[BEEF-vdW, on RPBE's structures] Cd6InO8 [Fm-3m], (100) surface, slab: large: OH adsorption energy (BEEF-vdW) = 0.69 eV, OOH adsorption energy (BEEF-vdW) = 3.93 eV, E_ads(OH) − E_ads(OOH) (BEEF-vdW) = -3.24 eV